Within PET-OMat-S (machine-learned potential), VCoSi (F-43m) is found to have a cell volume (Z = 4) of 159.3 Å³. Within DFT (LDA), GaAlIn2PAs3 (Pmm2) is found to have a cell volume of 194.1 Å³, a number of formula units Z of 1 and a volume per atom of 24.26 Å³. Within PET-MAD-S 1.6 (machine-learned potential), Hg4ZnS4Te (Imm2) is found to have a cell volume of 526.3 Å³ and a number of atoms in the cell of 20. BaIr2BP (I4mm) was studied in DFT-r2SCAN, where its cell volume equals 187.3 Å³, its number of formula units Z equals 2 and its volume per atom equals 18.73 Å³. HfMo3N4 (P4/mmm) was studied in MACE-MPA-0 (machine-learned potential), where its cell volume equals 87.77 Å³ and its number of formula units Z equals 1. Within PET-MAD-S 1.6 (machine-learned potential), LiYCu4 (F-43m) is found to have a cell volume (Z = 4) of 353.8 Å³. InB3N4 (Imm2) was studied in optB88-vdW, where its cell volume equals 182.9 Å³, its number of formula units Z equals 2 and its volume per atom equals 11.43 Å³. Te4Sb3AsI4 (Cm) was studied in r²SCAN+D3(BJ), where its cell volume equals 873.4 Å³ and its number of atoms in the cell equals 24. Within DFT-PBEsol, indium oxide (C2/m) is found to have a cell volume of 367.6 Å³ and a number of formula units Z of 6. Pt2Au3 (R-3m) was studied in DFT-r2SCAN, where its cell volume (hexagonal axes) equals 248.2 Å³ and its number of atoms in the cell equals 15. Within DFT (LDA), TiNb3Ru (R3m) is found to have a cell volume (hexagonal axes, Z = 3) of 236.3 Å³. Within DFT-PBE, Mg2PdO4 (Imma) is found to have a cell volume of 315.3 Å³ and a number of formula units Z of 4. ZnGa2SiO6 (P4/mmm) was studied in SevenNet-0 (machine-learned potential), where its cell volume equals 102.5 Å³, its number of atoms in the cell equals 10 and its volume per atom equals 10.25 Å³. K3Sb7O9S3 (P6_3) was studied in DFT-r2SCAN, where its cell volume equals 1020 Å³ and its number of atoms in the cell equals 44. Au5Sb (R32) was studied in PET-OMAD-S (machine-learned potential), where its cell volume (hexagonal axes, Z = 3) equals 325.6 Å³ and its volume per atom equals 18.09 Å³. Within DFT-PBEsol, BaRuAs (P4/nmm) is found to have a cell volume (6 atoms) of 166.0 Å³. Within DFT-HSE06, BaScSi (P4/nmm) is found to have a cell volume of 174.6 Å³ and a number of formula units Z of 2. Within DFT-r2SCAN, VGa2Al8 (C2/m) is found to have a cell volume of 346.1 Å³ and a number of formula units Z of 2. Within r²SCAN+rVV10, RbAgLaBr5 (C2/c) is found to have a cell volume of 1170 Å³ and a number of atoms in the cell of 32. Within PBE+D3(BJ), WMo3SeTe7 (Pm) is found to have a cell volume of 283.8 Å³ and a number of atoms in the cell of 12. Within PET-MAD-S 1.6 (machine-learned potential), Ti6Ge2Si (P-62m) is found to have a cell volume (9 atoms) of 145.3 Å³. Cu2AsBr (P3m1) was studied in DFT-PBE, where its cell volume equals 85.26 Å³ and its number of atoms in the cell equals 4. InBPSb (Pmm2) was studied in DFT-PBEsol, where its cell volume (8 atoms) equals 164.0 Å³. Within LAK, CsCl-type RhIn (Pm-3m) is found to have a cell volume of 34.86 Å³ and a number of atoms in the cell of 2.